First-principles data

Q: What does BEEF-vdW give for MnPt₄Fe₅ in P4/mmm, #123 (remark: another spin order may be lower)?
A: The net magnetic moment is 18.64 μB per formula unit.

Task: estimate the OFR2 result for Au₅Co in P4/mmm, #123 (remark: other calculations of this phase find no net moment).
Answer: magnetic moment 1.88 μB per formula unit

Q: What does r2SCAN meta-GGA give for Fe7Ir3PdNi3 in P4mm (remark: another spin order may be lower)?
A: The magnetic moment is 25.45 μB/formula unit.

Task: estimate the rev-vdW-DF2 result for SbI in C2/m.
Answer: total spin moment per formula unit 0.00 μB

Task: estimate the r2SCAN0 result for AlNaF₄ in Cmcm, #63.
Answer: total magnetic moment 0.00 μB/formula unit

Q: What does r2SCAN+rVV10 give for BiAu₂Ba₂ in Immm, #71?
A: The magnetic moment is 0.00 μB/formula unit.

Q: What does r2SCAN meta-GGA give for Cs3VO4 in Pnma?
A: The magnetic moment is 0.00 μB per formula unit.

Task: estimate the r2SCAN+rVV10 result for beta-HgS in F-43m.
Answer: magnetic moment per formula unit 0.00 μB

Q: What does HSEsol give for CrAl₂₄Y₇O₄₈ in C2, #5 (remark: the magnetic order is undecided)?
A: The net moment per formula unit is 3.00 μB.

Task: estimate the HSE06 hybrid DFT result for YLiTeSe in R3m, #160.
Answer: total magnetic moment per formula unit 0.00 μB

Task: estimate the HSE06 hybrid DFT result for CrLiSiO₄ in Pnma, #62 (remark: the magnetic order is undecided).
Answer: magnetic moment per formula unit 0.00 μB

Task: estimate the HSE06+D3 result for Bi4Se3S3 in R3m.
Answer: magnetic moment 0.00 μB/formula unit

Task: estimate the r2SCAN meta-GGA result for Mn2Rh9Pd in P4/mmm.
Answer: net moment per formula unit 0.00 μB

Q: What does r2SCAN meta-GGA give for Au₃Ge₂Si₃P₆ in I4̄3m, #217?
A: The total magnetic moment per formula unit is 0.00 μB.

Q: What does r2SCAN meta-GGA give for NbCu₂O₃ in Pc, #7 (remark: the magnetic order is undecided)?
A: The total spin moment per formula unit is 0.30 μB.

Task: estimate the r2SCAN meta-GGA result for MnTc₃ in Pm3̄m, #221.
Answer: net moment per formula unit 0.00 μB